HSE06 with spin–orbit coupling predicts that hole carriers in tetragonal AgMg2InTe4 [I-42m] has a Seebeck coefficient at 600 K and a carrier concentration of 1e+18 cm⁻³ of 598 uV/K, a Seebeck coefficient at 600 K and a carrier concentration of 1e+19 cm⁻³ of 400 uV/K, a Seebeck coefficient at 600 K and a carrier concentration of 1e+20 cm⁻³ of 212 uV/K and a Seebeck coefficient at 600 K and a carrier concentration of 1e+21 cm⁻³ of 76 uV/K.

HSE06 with spin–orbit coupling predicts that holes in NaInSe2 [R-3m] has a Seebeck coefficient at 600 K and a carrier concentration of 1e+18 cm⁻³ of 744 uV/K, a Seebeck coefficient at 600 K and a carrier concentration of 1e+19 cm⁻³ of 546 uV/K, a Seebeck coefficient at 600 K and a carrier concentration of 1e+20 cm⁻³ of 349 uV/K and a Seebeck coefficient at 600 K and a carrier concentration of 1e+21 cm⁻³ of 159 uV/K.